Computed values

Zn2AuNi (P4/mmm)
functional: r²SCAN
formation energy relative to the convex hull: 29 meV atom⁻¹
cohesive energy: 2.97 eV/atom
DOS at E_F: 0.38 per eV per atom
bare electronic specific heat coefficient γ: 3.60 mJ/(mol K²)
ρ: 11.82 g cm⁻³
formation energy E_f calculated with spin–orbit coupling (SOC): -0.219 eV/atom

YGe3 (Cmcm)
functional: r²SCAN
crystal density (300 K): 6.06 g cm⁻³
B_static: 80 GPa
bulk modulus of elasticity at 0 K: 79 GPa
bulk modulus of elasticity at 300 K: 75 GPa
isobaric heat capacity at 300 K: 99.6 J/(mol K)
specific heat (300 K): 0.324 J/g·K

RhAg2F8 (C2/m), (100) surface, 9.6 Å film
functional: PBEsol+DMFT
electronic specific heat coefficient: 43.19 mJ/(mol K²)

Fe(SeO4)F (C2/c)
functional: r2SCAN+U
constant-volume heat capacity (Cv, 50 K): 21.7 J/(mol K)
constant-volume heat capacity (Cv, 100 K): 58.1 J/(mol K)
constant-volume heat capacity (Cv, 200 K): 105.0 J/(mol K)
constant-volume heat capacity (Cv, 298 K): 129.5 J/(mol K)
constant-volume heat capacity (Cv, 600 K): 158.9 J/(mol K)
constant-volume heat capacity (Cv, 1000 K): 168.0 J/(mol K)